Computed values

r²SCAN predicts that the Ba-Pd-Au compound Ba2Pd5Au5 (Pmmm) has a volume per atom of 20.8 Å3/atom. r²SCAN+rVV10 with HSE06 band edges gives the rhodium ditelluride–MoSi2N4 monolayer interface (remark: this method failed a lab check: a barrier's change between two contacts, against spectra) an n-type SBH of 1.43 eV and a p-type SBH of 0.948 eV. r²SCAN+rVV10 predicts that PdGeSe3 (C2/m) has a second-order elastic constant C11 of 34.5 GPa, a second-order elastic constant C12 of 11.9 GPa, a second-order elastic constant C13 of 13.3 GPa, a second-order elastic constant C22 of 127 GPa, a second-order elastic constant C23 of 18.7 GPa and a second-order elastic constant C33 of 30.7 GPa. r²SCAN+rVV10 gives the potassium sodium copper arsenide K4NaCuAs2 (P6_3/mmc) an unsigned quadrupole coupling constant (QCC) of Cu of 43.4 MHz, a highest nuclear quadrupole resonance frequency of copper of 21.7 MHz, an EFG V_zz (As) of -0.08 ×10²¹ V/m², a η_Q(As) of 0.00, an unsigned quadrupole coupling constant (QCC) of As of 0.604 MHz and a highest nuclear quadrupole resonance frequency of arsenic of 0.302 MHz. r²SCAN+rVV10 gives TcO2F3 (P-1) a formation energy per atom of -1.92 eV per atom. r²SCAN gives the Pt_Si + Si_Pt antisite pair in orthorhombic Pt3Si (charge: 0) an energy required to interchange two atoms on nearby lattice sites of 1.89 eV. r²SCAN+rVV10 gives the cesium neptunium plutonium telluride Cs3NpPu3Te8 (R-3m) a width of the fully spin-polarized energy window below the VBM of 0.50 eV and an opposite-spin conduction band edge above the CBM of 1.26 eV. DFT-LDA gives ScTa6Nb2 (Immm) an electronic density of states near the Fermi level (within about 0.4 eV) of 1.386 states/eV per atom. r²SCAN+rVV10 shifted to the HSE06 gap gives the sodium cerium actinium sulfide Na2CeAcS4 (P2/m) a refractive index along a* (λ = 589 nm) of 2.02, a b-axis refractive index at 589 nm of 2.13 and a refractive index n_c at 589 nm of 2.13. r²SCAN predicts that thiospinel CuIr2S4 (Fd-3m) (remark: metallic, and in good metals electrons carry most of the heat) has a Wiedemann–Franz electronic thermal conductivity at room temperature of 5.1 W m⁻¹ K⁻¹, a ratio of bulk to shear moduli (K/G) of 2.48, a longitudinal sound velocity of 4.90 km/s, a S-wave velocity V_S of 2.51 km/s, a mean sound velocity v_m of 2.81 km/s, a Debye temperature (Θ_D) of 325 K and a κ_ph,min of 0.83 W m⁻¹ K⁻¹. LDA (VWN) predicts that the Ba-Pd compound BaPd5 (P6/mmm) (keeping the BaAu5 lattice) has a computed bandgap energy of 0.00 eV. RPBE gives the (101) surface of Pr-Pd-Cu compound PrPd2Cu3 (Imm2) a ΔE_OH* (RPBE) of -0.51 eV.